NiCoSi glass (atomic ratio Ni:Co:Si = 50:18:32) by r2SCAN meta-GGA (remark: a learned potential made the glass) => density 7.408 g/cm³, average atomic coordination 11.897, average bond length 2.478 Å, energy of formation ΔE_f -0.317 eV/atom
orthorhombic Al1 Ca2 Zn2 (space group Immm, #71) by r2SCAN meta-GGA => stiffness coefficient c11 120 GPa, stiffness coefficient c12 32.3 GPa, stiffness coefficient c13 12.6 GPa, stiffness coefficient c22 79.6 GPa, stiffness coefficient c23 29.1 GPa, stiffness coefficient c33 89.0 GPa
tetragonal Co5 Sc2 Si2 Ti1 (space group P4/mbm, #127) by r2SCAN meta-GGA => mean Bader charge on scandium atoms 1.58 e, mean Bader charge on titanium atoms 1.34 e, mean Bader charge on cobalt atoms -0.88 e, mean Bader charge on silicon atoms -0.04 e
HfNBr/GaGeTe van der Waals heterostructure by r2SCAN+rVV10 => interfacial binding energy (E_b) 13.03 meV/Å^2, interlayer spacing 3.654 Å, interfacial dipole step ΔV -0.092 eV
monoclinic Al2 Ga1 Zn8 (space group C2/m, #12) by r2SCAN meta-GGA => Al 3p orbital occupancy per atom 3.1, E_F-referenced center of mass of the occupied Al 3p partial DOS -4.37 eV
cubic Ag1 Ca1 In1 Sc1 (space group F-43m, #216) by r2SCAN meta-GGA => reflectivity at 450 nm 40 %, reflectivity at 550 nm 43 %, reflectivity at 633 nm 46 %, reflectivity at 650 nm 47 %
monoclinic Br8 Fe2 Mg1 (space group C2/m, #12) by r2SCAN+U+rVV10 => n-type DOS effective mass 14 m_e, effective density of states at the conduction band edge at 300 K 1.3e+21 cm⁻³, splitting between the lowest CB and the next like-spin CB 0.00 eV, effective mass (holes) 4.3 m_e, valence band DOS mass 6.7 m_e, hole effective density of states (Nv) at 300 K 4.4e+20 cm⁻³
Ba2IrO4 (space group P4/mmm) by r2SCAN meta-GGA => nearest-neighbour bond length d(Ir–O) 1.91 Å, nearest-neighbour bond length d(Ba–O) 2.82 Å
Zr5Al13Ge2 (space group I4/m), (110) surface by r2SCAN meta-GGA => WF 3.9 eV
MgSiAs2(110)/MgGeAs2(110) heterostructure by r2SCAN+rVV10 with HSE06 band edges (remark: not checked against measurements) => band offset VBM(MgSiAs2) − VBM(MgGeAs2) -0.23 eV, band offset CBM(MgSiAs2) − CBM(MgGeAs2) 0.01 eV
tetragonal Bi1 Cu1 O1 Se1 (space group P4/nmm, #129) by HSE06 hybrid DFT => calculated direct gap E_g^dir 1.27 eV
Im-3m Nb(110) on Cmcm BaZnOS(110), fit 3 by r2SCAN+rVV10 => shortest distance across the interface 2.05 Å, interface dipole barrier 1.58 eV
BaVTe3 (space group Cmc21) by r2SCAN+rVV10 => volume 31 A^3/atom
ZnTiN2 (space group Cm) by r2SCAN+rVV10 => density 4.93 g/cm³, E_compound − E_competing phases 39 meV per atom, E_coh per atom 5.11 eV/atom
monoclinic Cl6 Ho1 K2 Li1 (space group P2_1/c, #14) by r2SCAN+rVV10 shifted to the HSE06 gap => zero-frequency electronic refractive index 1.68, high-frequency relative permittivity 2.83, refractive index n (λ = 589 nm) 1.71, long-wavelength Δn 0.003, double refraction for 589 nm light 0.003, reciprocal dispersive power 45
monoclinic Ag2 F1 O3 V1 (space group P2_1/c, #14) by r2SCAN meta-GGA => E_form -1.7 eV/atom
hexagonal Ba1 Rh2 Sn1(0001) (space group P6_3/mmc, #194) by r2SCAN meta-GGA => surface energy 0.8 J/m2
La2H2TeF2 (space group R-3m) by HSE06 hybrid DFT => volume 18 A^3/atom
Al4SnO8 (space group C2/m) by HSE06 hybrid DFT => net spin moment 0.0 Bohr magnetons per atom
tetragonal F4 K1 Sr1 (space group I4_1/amd, #141) by r2SCAN meta-GGA => μ_F 0.26 μB
monoclinic Ca1 Cl5 Co1 Rb1 (space group C2/c, #15) by r2SCAN+U+rVV10 => hole effective density of states (Nv) at 300 K 7.6e+20 cm⁻³, splitting between the top valence band and the next same-spin band 0.00 eV, ΔE to VB top of opposite spin 0.18 eV
tetragonal In1 Pt1 Ti2 (space group P4/mmm, #123) by r2SCAN meta-GGA => imaginary dielectric function ε_2 (interband only) at 3 eV 13, imaginary dielectric function ε_2 (interband only) at 5 eV 11
monoclinic Cd1 Cu2 S2 Se2 Sn1 (space group C2, #5), biaxially strained by +1.5% in the (001) plane by HSE06 hybrid DFT => calculated E_g (direct) 0.886 eV, total energy per atom referenced to zero strain 2.694 meV per atom, average in-plane stress (tensile positive) 1.240 GPa
V2Cr2C3 (space group Cmcm) by r2SCAN meta-GGA => largest site-resolved magnetic moment 1.47 μB, magnetisation μ_0M 0.00 T, absolute DOS spin polarization at E_F 0.00 %